DFT results

fcc Ca in Fm-3m by r2SCAN0 → cell volume V 177.5 Å³, number of atoms in the cell 4
chalcopyrite AgAlS2 by optB86b-vdW → volume of the conventional unit cell 338.7 Å³, number of formula units Z 4, volume per atom 21.17 Å³
Tl3NbTe4 in I-43m by r2SCAN → cell volume V 590.6 Å³, number of atoms in the cell 16
BInN2 in I-42d by rev-vdW-DF2 → unit cell volume 157.5 Å³, number of formula units Z 4
Sr2CrV2O9 in Cc by PBE+U → volume of the unit cell (Z = 4) 767.2 Å³
Ge5S2Se3 in C2/m by PBEsol → conventional cell volume (20 atoms) 410.0 Å³
Ti2TaRu3 in Cmmm by PET-MAD-S 1.6 (machine-learned potential) → cell volume (Z = 2) 180.5 Å³
Mg4MnO5 in I4/m by r2SCAN+rVV10 → conventional cell volume 190.4 Å³, number of formula units Z 2, volume per atom 9.520 Å³
Ge4Si7C in P3m1 by r2SCAN → volume of the conventional unit cell (Z = 1) 232.0 Å³
LaHg2 in P6/mmm by PET-OMAD-S (machine-learned potential) → volume of the conventional unit cell (3 atoms) 75.36 Å³
TaGeSe2 in P63/mmc by r2SCAN → volume of the conventional unit cell 176.9 Å³, number of atoms in the cell 8
WCoP in P-62m by r2SCAN → volume of the unit cell (9 atoms) 108.0 Å³
BSF in P3c1 by optB86b-vdW → volume of the conventional unit cell (Z = 14) 598.9 Å³
SrMg2Sb2 in P-3m1 by r2SCAN → conventional cell volume 151.9 Å³, number of formula units Z 1, volume per atom 30.39 Å³
SrCuScS3 in Cmcm by r2SCAN → cell volume 481.2 Å³, number of formula units Z 4
YInI4 in C2/m by vdW-DF3-opt1 → volume of the unit cell 495.0 Å³, number of formula units Z 2